First-principles data

Calculations on the (010) surface of Sr2SnS5 in P21212 (ending in S over SrS, from the bulk band edges) with HSE yield a surface ionization potential of 6.0 eV.
With HISS, we obtain for neutral V<sub>H</sub> in a sheet of H<sub>2</sub>Cd<sub>2</sub>O<sub>3</sub> (28-atom supercell) (remark: doubtful) an ionization potential of 5.3 eV.
Calculations on triclinic NbSe<sub>2</sub>Br<sub>2</sub>(001) surface in P-1, No. 2 with r2SCAN+rVV10 yield a surface ionization potential of 5.5 eV.
With HSE, we obtain for schafarzikite-type MnSb<sub>2</sub>O<sub>4</sub>(210) surface (terminated by half a plane of Mn over SbO<sub>2</sub>, from the bulk band edges) a surface ionization potential of 5.3 eV.
With HSE, we obtain for ZrHfO<sub>4</sub>(001) surface in I4<sub>1</sub>/a, No. 88 (terminated by 2 O over HfZr, from the bulk band edges) a surface ionization potential of 9.0 eV.
With HSE, we obtain for the (001) surface of SnBrCl in Pnma (ending in Br over Sn, from the bulk band edges) a surface ionization potential of 7.1 eV.
Calculations on cubic AlGa<sub>7</sub>P<sub>8</sub>(110) surface in F-43m, No. 216 (terminated by Ga<sub>3</sub>AlP<sub>4</sub> over Ga<sub>4</sub>P<sub>4</sub>, from the bulk band edges) with HSE yield a surface ionization potential of 5.8 eV.
Calculations on the (10-14) surface of Ba3Mn2PtO9 in R-3m (ending in half a plane of Mn2O2 over 2 O, from the bulk band edges) with HSE yield a surface ionization potential of 6.6 eV.
Calculations on the (001) surface of VO3 in C2/m (ending in O over O, from the bulk band edges) with HSE yield a surface ionization potential of 8.6 eV.
Calculations on rhombohedral InBiSe<sub>2</sub>(01-12) surface in R3m, No. 160 (terminated by half a plane of In over Se, from the bulk band edges) with HSE yield a surface ionization potential of 4.3 eV.
Calculations on chalcopyrite CdGeP<sub>2</sub>(101) surface in I-42d, No. 122 (terminated by half a plane of P over Cd, from the bulk band edges) with r²SCAN yield a surface ionization potential of 4.8 eV.
Calculations on triclinic AgBiFe<sub>2</sub>O<sub>8</sub>(111) surface in P1, No. 1 (terminated by half a plane of O over O, from the bulk band edges) with HSE yield a surface ionization potential of 6.8 eV.
Calculations on trigonal KCdZn<sub>2</sub>B<sub>2</sub>O<sub>6</sub>F(11-20) surface in P-31c, No. 163 (terminated by O over O, from the bulk band edges) with HSE yield a surface ionization potential of 7.7 eV.
Calculations on monoclinic AlBiTe<sub>3</sub>(001) surface in P2<sub>1</sub>/m, No. 11 (21.4 Å slab) with r²SCAN yield a surface ionization potential of 4.3 eV.
With r2SCAN+rVV10, we obtain for triclinic ScPS<sub>4</sub>(010) surface in P-1, No. 2 (terminated by S over S and P, from the bulk band edges) a surface ionization potential of 6.8 eV.
With HSE, we obtain for rhombohedral IrInSe<sub>3</sub>(0001) surface in R-3, No. 148 (terminated by 3 Se over Ir, from the bulk band edges) a surface ionization potential of 6.3 eV.